First-principles data

With hybrid DFT (HSE06), we obtain for orthorhombic Bi2O2(TeO3) [Cmc2_1] a unit-cell volume (32 atoms) of 535.7 Å³ and a volume per atom of 16.74 Å³.

With DFT-LDA, we obtain for trigonal HgZn5S5Se [P3m1] a unit cell volume (Z = 1) of 241.1 Å³.